Computed values

Crystal  Method  Remark  Electronic dielectric constant  Static dielectric constant
a-Si0.93Ba0.07O0.32N1.07  r2SCAN+rVV10  a learned potential made the glass  3.66  8.61
a-Al0.7Si0.3O1.1N0.37  r2SCAN+rVV10  a learned potential made the glass  3.05  8.06
a-Hf0.45Mg0.39Zr0.16O1.45N0.11  r2SCAN+rVV10  a learned potential made the glass  4.06  19.2
a-Ta2O5-Y2O3-HfO2 (molar ratio 52.3:27.9:19.8)  r2SCAN+rVV10  a learned potential made the glass  4.25  22.1
amorphous TiO2-doped SiO2 (5 mol% TiO2)  r2SCAN+rVV10  a learned potential made the glass; the cells have voids  2.19  3.99
amorphous La92Hf8 oxynitride with 8% N  r2SCAN+rVV10  a learned potential made the glass  4.57  28.8
a-Ta2O5-TiO2-Al2O3 (molar ratio 38.8:45:16.3)  r2SCAN+rVV10  a learned potential made the glass  4.24  18.0
a-Te52Si48  r2SCAN+rVV10  a learned potential made the glass  9.56  12.1
amorphous Hf71Al22Ti7 oxide  r2SCAN+rVV10  a learned potential made the glass  4.14  17.8
a-Si0.9Y0.1O0.55N0.93  r2SCAN+rVV10  a learned potential made the glass  3.52  7.85
amorphous La53Ti35Y12 oxide  r2SCAN+rVV10  a learned potential made the glass  4.36  24.8
a-Si0.95Al0.05O1.05N0.62  r2SCAN+rVV10  a learned potential made the glass  2.77  5.33
a-Si0.85Al0.15O0.73N0.79  r2SCAN+rVV10  a learned potential made the glass  3.32  7.20
a-SiO2-K2O-P2O5 (molar ratio 72.6:19.1:8.3)  r2SCAN+rVV10  a learned potential made the glass  2.19  5.47
non-crystalline Si32.4Mg5.3O46.7N15.6  r2SCAN+rVV10  a learned potential made the glass  2.75  6.22
amorphous Sn63In24Ga13 oxide  r2SCAN+rVV10  a learned potential made the glass  4.25  14.4
a-La2O3-TiO2 (molar ratio 37:63)  r2SCAN+rVV10  a learned potential made the glass  4.53  25.4
a-In2O3-Al2O3-SnO2-Ga2O3 (molar ratio 32.5:24.8:29.1:13.7)  r2SCAN+rVV10  a learned potential made the glass  3.84  13.8
amorphous B70Si22Na8 oxide  r2SCAN+rVV10  a learned potential made the glass  2.22  4.43
a-Bi2O3-Nb2O5 (molar ratio 59:41)  r2SCAN+rVV10  a learned potential made the glass  5.00  32.6
a-SnO2-ZnO-Ga2O3 (molar ratio 44.2:39.5:16.3)  r2SCAN+rVV10  a learned potential made the glass  4.09  14.4
a-Te63Si29Ga8  r2SCAN+rVV10  a learned potential made the glass  8.50  11.1
a-Al40O60  r2SCAN+rVV10  a learned potential made the glass  2.80  8.46
a-Al2O3-La2O3-SiO2 (17.1 mol% La2O3 and 9.5 mol% SiO2, balance Al2O3)  r2SCAN+rVV10  a learned potential made the glass  3.02  10.6